Computed values

[r²SCAN] K2BH4 in P21/m: magnetic moment = 0.00 μB/formula unit
[GGA-PBE] ScV2Ga4 in I4/mmm: total magnetic moment = 0.00 μB per formula unit
[r2SCAN+rVV10] K3Ag2AuBi2 in C2/m: magnetic moment = 0.00 μB/formula unit
[r²SCAN] Co4Ru2OsGa5 in P4/mmm: magnetic moment = 0.00 μB/formula unit
[r²SCAN] Cr3VO8 in Immm: net magnetic moment = 7.00 μB/formula unit
[revPBE] LiVBr4 in I41md (remark: another spin order may be lower): total magnetic moment = 2.00 μB/formula unit
[HSE] Sr3WO6 in Cc: magnetic moment = 0.00 μB per formula unit
[r²SCAN] Mn2Rh3Ge in Cmmm: net magnetic moment per formula unit = 9.39 μB
[r²SCAN] Nb3Fe8Al in P3m1: net moment = 16.16 μB/formula unit
[r²SCAN] Na7O2Cl3 in I4/mmm: magnetic moment = 0.00 μB/formula unit
[r2SCAN+U] BaCu2O4 in I41/a: net magnetic moment = 0.00 μB per formula unit
[HSE] Co2Fe3 in C2/m (remark: another spin order may be lower): net moment = 12.66 μB/formula unit
[LDA] Cs2NaTiCl6 in Fm-3m: total magnetic moment = 1.0 μB/formula unit
[r²SCAN] Fe6Co in R-3m: net moment per formula unit = 17.52 μB
[r2SCAN+rVV10] CuPdAsSe2 in Cmc21: net magnetic moment = 0.00 μB/formula unit
[GGA-PBEsol] PdFeOTe in P4/nmm (remark: other calculations of this phase find no net moment): total magnetic moment per formula unit = 3.09 μB
[GGA-PBEsol] Hf4CrCN4 in I4mm (remark: another spin order may be lower): net moment per formula unit = 2.77 μB
[GGA-PBEsol] Gd2O2Te in I4/mmm (remark: other calculations of this phase find no net moment): net magnetic moment = 14.0 μB per formula unit
[r2SCAN+rVV10] CsSrHgSb in F-43m: total magnetic moment = 0.00 μB per formula unit
[r²SCAN] Ti3Zn3C in Fd-3m: magnetic moment per formula unit = 0.98 μB
[r²SCAN] Cs2Ni3CrF12 in R-3m (remark: another spin order may be lower): total spin moment = 7.99 μB/formula unit
[r²SCAN] NaMnIO6 in R-3: total spin moment per formula unit = 0.00 μB
[r²SCAN] Ba2Pt3O8 in C2/m: net moment = 0.00 μB per formula unit
[r²SCAN] NiTi2N3 in C2/m: magnetic moment per formula unit = 0.00 μB
[WC] L12 PtNi3 in Pm-3m: net magnetic moment per formula unit = 2.38 μB
[GGA-PBEsol] Co2Pt3Cu in P4/mmm: total magnetic moment = 4.76 μB/formula unit
[MGGAC] MoInO4 in Cmmm: net moment = 1.00 μB per formula unit
[r2SCAN+D4] WS3Cl in P-1: magnetic moment = 0.00 μB/formula unit
[r²SCAN] Ca2ZnGe3 in P63/mmc: net moment per formula unit = 0.00 μB
[r²SCAN] Fe2AlCd11 in Cm (remark: another spin order may be lower): magnetic moment = 4.71 μB per formula unit
[SCAN] KBa2CrMo2O9 in P-3m1: magnetic moment per formula unit = 1.00 μB
[GGA-PBE] Ni13Hg6Tl3 in P-3m1: total magnetic moment = 0.00 μB per formula unit